Computed values

TiAgGa2 (Fm-3m) by PET-OMat-S (machine-learned potential) → unit-cell volume (16 atoms) 268.3 Å³